DFT results

Q: What does DFT-r2SCAN give for Sr$_{2}$Pt$_{7}$Al$_{12}$ (P-6)?
A: The bulk modulus is 124 GPa.

Q: What does r2SCAN+rVV10 give for C$_{5}$H$_{8}$N$_{6}$O (P-1)?
A: The bulk modulus is 19 GPa.

Q: What does DFT-r2SCAN give for MoFe2Ni9 (P4/mmm)?
A: The bulk modulus is 224 GPa.

Task: estimate the DFT-r2SCAN result for PtAg$_{3}$Zn$_{4}$ (P4/mmm).
Answer: bulk modulus 120 GPa

Q: What does DFT-PBEsol give for rock-salt ScAs (Fm-3m)?
A: The bulk modulus is 93 GPa.

Task: estimate the DFT-r2SCAN result for ScHf$_{3}$N$_{2}$ (P-3m1).
Answer: bulk modulus 158 GPa

Q: What does DFT-r2SCAN give for CrMnRu$_{4}$Ga$_{2}$ (P4/mmm)?
A: The bulk modulus is 222 GPa.

Q: What does r2SCAN+rVV10 give for Ba2Se3 (C2/m)?
A: The bulk modulus is 38 GPa.

Task: estimate the DFT-r2SCAN result for K$_{2}$U$_{3}$O$_{8}$(IO$_{3}$)$_{4}$ (P-1).
Answer: bulk modulus 26 GPa

Q: What does r2SCAN+U+rVV10 give for vanadyl molybdate (VMoO$_{5}$) (P4/n)?
A: The bulk modulus is 38 GPa.

Q: What does PET-OMAD-S (machine-learned potential) give for RbBaHgAs (F-43m)?
A: The bulk modulus is 27 GPa.

Task: estimate the DFT-r2SCAN result for MnAl$_{3}$ (P6$_{3}$/mmc).
Answer: bulk modulus 94 GPa

Q: What does r2SCAN+U give for Ba$_{2}$MnO$_{4}$ (Pnma)?
A: The bulk modulus is 71 GPa.

Task: estimate the DFT-r2SCAN result for YFe2Al10 (Cmcm).
Answer: bulk modulus 102 GPa

Task: estimate the r2SCAN+U result for Ba2MnTaO6 (C2/c).
Answer: bulk modulus 148 GPa

Task: estimate the DFT-r2SCAN result for Ir$_{2}$PtZn$_{4}$ (Cmmm).
Answer: bulk modulus 179 GPa